Calculated properties

GaSe2 in P-1 | r2SCAN+rVV10 | hole effective mass at 31° from the a* axis: 1.2 m_e | m_h* at 18° from [1−10]: 2.8 m_e | hole effective mass at 5 degrees from the crystallographic c direction: 8.8 m_e
Cs6H3ClF2 in C2/m | r2SCAN+rVV10 | effective hole mass parallel to b: 9.5 m_e | m_h* at 23° from [101]: 23 m_e | m_h* at 18° from [10−1]: 29 m_e
C8H8O5 in P-1 | r2SCAN+rVV10 | m_h* at 17° from [1−1−1]: 14 m_e | m_h* at 15° from [11−1]: 27 m_e | m_h* at 14° from [111]: 37 m_e
zinc monoselenide in R3m | r²SCAN | valence-band hole effective mass within the ab plane: 0.83 m_e | m*_h,∥c: 1.4 m_e; vs experiment: ZnSe (F-43m): hole mass = 0.6 m_e (density-of-states)
LiSrScBr6 in P-31c | r2SCAN+rVV10 | valence-band hole effective mass within the ab plane: 14 m_e | m*_h,∥c: 1.2 m_e
caesium permanganate in Pnma | r²SCAN | effective hole mass parallel to b: 8.7 m_e | m*_h,∥c: 14 m_e
C3H5N9O4 in P21/m | r2SCAN+rVV10 | m_h* at 11° from [101]: 2.9 m_e | effective hole mass parallel to b: 3.5 m_e | m_h* at 6° from [10−1]: 18 m_e
Cs2SrV3F12 in C2/m | r2SCAN+U | hole effective mass m_h* at 16° from the (001) normal: 3.9 m_e | effective hole mass parallel to b: 12 m_e